DFT results

The (11-21) surface plane of hexagonal Co$_3$N was studied in r2SCAN meta-GGA, where its surface energy equals 1.70 J/m².
Within HSE06 hybrid DFT, Hf$_2$Ni$_3$CuAl$_2$ [P3m1] (at 3 GPa) is found to have a density of states within about 0.2 eV of the Fermi level of 0.239 states/eV per atom.
Sc$_2$As [P4/nmm] was studied in r2SCAN meta-GGA, where its magnetisation equals 0.064 T and its spin polarisation at Fermi level equals 13 %.
Within r2SCAN meta-GGA, MoCu$_4$ [I4/m] is found to have a density of 9.351 g/cm³, a mean distance to the nearest neighbour of 2.490 Å, a lattice constant a of 5.659 Å, a lattice constant c of 3.884 Å and a mean distance from the Cu site to its 12 nearest neighbours of 2.602 Å.